DFT results

Calculations on Cu2Sb-type MnAlGe (P4/nmm) with PBEsol yield a cell volume (Z = 2) of 86.28 Å³.